DFT results

compound	space group	case	theory	remark	formation energy with Fermi level in mid gap [eV]
La2Zr2O7 pyrochlore	-	Mg replacing La (Mg_La), optimal growth conditions for forming the defect	r2SCAN with HSE06 band edges	further charges may be stable	0.51
Bi4O4Se3	Amm2	O vacancy (V_O), Wyckoff position 2a at (0, 0, 0.58), chemical potentials most favourable to the defect	r2SCAN with HSE06 band edges	further charges may be stable; By its imaginary polar vibration the perfect crystal would distort at 0 K, and these numbers are for the undistorted form	1.84
In6Se7	P2_1/m	Se vacancy (V_Se), Wyck. 2e, frac. coords 0.16 0.25 0.49, defect's lowest-energy growth limit	r2SCAN+rVV10 with HSE06 band edges	further charges may be stable	1.19
Ga2SiS	I-42d	Si on the Ga site (Si_Ga), optimal growth conditions for forming the defect	r2SCAN with HSE06 band edges	-	0.98
delafossite CuRhO2	R-3m	O vacancy, in the growth that favours it most	r2SCAN with HSE06 band edges	further charges may be stable	1.52
BaAg2S2	P-3m1	Ba vacancy (V_Ba), optimal growth conditions for forming the defect	r2SCAN with HSE06 band edges	further charges may be stable	0.80
SrLaAgSe2S	Cmcm	Li replacing Sr (Li_Sr), optimal growth conditions for forming the defect	r2SCAN+rVV10 with HSE06 band edges	further charges may be stable	0.58
ordered GaAs0.25P0.75	P-43m	P interstitial (P_i), optimal growth conditions for forming the defect	r2SCAN with HSE06 band edges	-	3.59
double perovskite Sr2CaMoO6	-	Ca on the Sr site (Ca_Sr), optimal growth conditions for forming the defect	r2SCAN with HSE06 band edges	further charges may be stable	0.33
pyrite-type MgTe2	-	Sb replacing Te (Sb_Te), optimal growth conditions for forming the defect	r2SCAN+rVV10 with HSE06 band edges	further charges may be stable	1.24
Ca3Zn3Te2O12	Ia-3d	Li replacing Ca (Li_Ca), optimal growth conditions for forming the defect	r2SCAN with HSE06 band edges	further charges may be stable	1.22
CuGaOS	P2_1/c	Ga vacancy (V_Ga), optimal growth conditions for forming the defect	r2SCAN with HSE06 band edges	further charges may be stable	2.75